Compound  Space group  Method  Result
Lu15MgTi7VO40  P1  r2SCANh  unit cell volume (64 atoms) 883.8 Å³
NaHgSbSe3  P213, no. 198  r2SCAN+rVV10  cell volume V 733.4 Å³; number of formula units Z 4
SrPdSn3  Fmm2  PET-MAD-S 1.6 (machine-learned potential)  cell volume V 529.0 Å³; number of formula units Z 4
Mg6N2PSb  P4/mmm  SevenNet-0 (machine-learned potential)  volume of the unit cell 156.7 Å³; number of atoms in the cell 10; volume per atom 15.67 Å³
HgAuTe2  R-3m, no. 166  r2SCAN  cell volume V (hexagonal axes, 12 atoms) 313.6 Å³; volume per atom 26.13 Å³
Sc4AsS2  Cmcm  r2SCAN  unit-cell volume 537.3 Å³; number of atoms in the cell 28
Sc2SnGeO7  Cm, no. 8  PBEsol  volume of the unit cell (22 atoms) 292.2 Å³
tin tetrachloride  I-42m, no. 121  vdW-DF-cx  unit cell volume (10 atoms) 305.7 Å³
Lu3CrO6  Cmc21, no. 36  PBE+U  unit-cell volume 498.8 Å³; number of formula units Z 4; volume per atom 12.47 Å³
La3IrNi2Pb3  P-62m, no. 189  PET-MAD-S 1.6 (machine-learned potential)  unit cell volume 215.0 Å³; number of formula units Z 1
Ru2HfGa  R-3m, no. 166  r2SCAN  unit cell volume (hexagonal axes, 24 atoms) 364.3 Å³; volume per atom 15.18 Å³
Ba2PtO2  I4/mmm  r2SCAN  cell volume (10 atoms) 203.2 Å³
Sr2PtCoSi2  P-4m2, no. 115  r2SCAN+rVV10  volume of the unit cell 140.3 Å³; number of formula units Z 1; volume per atom 23.38 Å³
Fe2Co  Fmmm, no. 69  PET-OMat-S (machine-learned potential)  unit cell volume (12 atoms) 137.6 Å³
Ag4Au3In  Immm, no. 71  r2SCAN  volume of the unit cell (16 atoms) 285.8 Å³
LaIr2O6  P-31m, no. 162  PBEsol  unit cell volume (Z = 1) 120.6 Å³